Calculated properties

Sc2Ti3Si4 (Pnma) was studied in DFT (r2SCAN), where its unit-cell volume equals 592.6 Å³ and its number of formula units Z equals 4. Within DFT (PBEsol), Zr4AgC2Bi (P-6m2) is found to have a unit-cell volume (Z = 1) of 140.3 Å³.